Calculated properties

At the DFT-r2SCAN level, orthorhombic FrGaP (Immm, orthorhombic) shows a lattice parameter a of 3.867 Å, a unit-cell parameter b of 9.754 Å and a unit cell dimension c of 10.97 Å.
At the DFT-r2SCAN level, orthorhombic HfZrAuZn (Amm2, orthorhombic) shows a shortest Au–Zn bond length of 2.64 Å, a shortest Hf–Zn bond length of 2.84 Å and a shortest Zr–Zn bond length of 2.84 Å.
According to DFT-r2SCAN, tetragonal AgBeAuSiTe₄ (I-4, tetragonal) (temperature: 300) has a lattice thermal conductivity along the c axis at 300 K (BTE, r2SCAN) of 0.40 W/mK.
At the r2SCAN+U+rVV10 level, triclinic Ge₂WF₈ (P-1, triclinic) shows a C45 of -2.1 GPa, a C46 of -1.4 GPa and a C56 of 0.5 GPa.
At the DFT-r2SCAN level, tetragonal CaAuZn₃ (I4mm, tetragonal) shows an incompressibility of 70 GPa.
According to DFT-r2SCAN, rhombohedral CdS (R3m, rhombohedral) has a hole eff. mass (directional harmonic avg.) of 0.380 m₀. In the lab, CdS (wurtzite, zincblende) shows a hole mass of 0.8 m_e (300 K).
At the DFT-r2SCAN level, tetragonal Sr₂YPt₄Ge₃ (P-4m2, tetragonal) shows a Drude plasma frequency of 3.63 eV, an RMS Fermi velocity of 5.17 ×10⁵ m/s, a ρλ of 19.8 ×10⁻¹⁶ Ω m², a smallest principal plasma frequency of 2.89 eV, a ħω_p (max) of 3.95 eV and a ρ0λ along the best axis of 16.4 ×10⁻¹⁶ Ω m².
At the DFT-HSE06 level, a (001) film of MgZrN2 (about 11 Å thick ({11-20} on the underlying hexagonal axes), with Cu for the outermost Mg) (remark: doubtful) shows a vacuum work function of 3.28 eV.